According to r²SCAN+U and HSE06, double perovskite MoLa2LiO6 has a static dielectric constant of 28.4. In the lab, unstrained MgTe (β, wurtzite, P63mc) shows a static permittivity of 6.1. According to LDA, NiAs-type MgTe (P63/mmc) (+3% shear strain between [1-100] and [11-20]) has a static dielectric constant of 18.9. According to r²SCAN and r²SCAN+rVV10, LaAgTeSe (P21/c) has a static dielectric constant of 21.8. At the r²SCAN+rVV10 and PBEsol level, CuGd2KSe4 (No. 63) shows a static dielectric constant of 16.0. According to r²SCAN, Pt2KS3 (No. 166) has a static dielectric constant of 10.6. According to r²SCAN+U and HSE06, YMn2O5 (Pbam) has a static dielectric constant of 13.5. According to r²SCAN, RbReO4 (I41/a) (+1% biaxial strain in the (100) plane) has a static dielectric constant of 4.9. At the r²SCAN level, AlCsSeS (No. 40) shows a static dielectric constant of 6.7. At the GGA-PBEsol level, BeCdHgS3 (P3m1) (remark: doubtful) shows a static dielectric constant of 13.2. At the r²SCAN+U and HSE06 level, MnNiCa2O6 (No. 149) shows a static dielectric constant of 10.6. According to r²SCAN and r²SCAN+rVV10, AgC2N3 (No. 152) has a static dielectric constant of 7.8. At the GGA-PBEsol level, Al2Ga3InN6 (No. 21) (-3% biaxial strain in (001), no Poisson relaxation) shows a static dielectric constant of 9.5.